First-principles data

derived from the RPA on the volume (on r2SCAN's orbitals) run on GaAsO4·H2O [P-1] finished: ρ_RPA = 4.408 g cm⁻³